Calculated properties

Fe4 Te5 (P2/c)
functional: DFT (r2SCAN)
net moment per formula unit: 0.00 μB